crystal; space group; theory; result
Be2NiZnAl2; Pm; PBE; "volume of the conventional unit cell 159.6 Å³; number of formula units Z 2; volume per atom 13.30 Å³"
InZnPd6Ba2; R-3; r2SCAN; "volume of the conventional unit cell (hexagonal axes) 665.1 Å³; number of atoms in the cell 30; volume per atom 22.17 Å³"
NiTiSi; C2/m; PBEsol; "volume of the conventional unit cell 155.7 Å³; number of atoms in the cell 12"
Nb3In; P63/mmc; rSCAN; "volume of the unit cell (Z = 2) 152.6 Å³; volume per atom 19.08 Å³"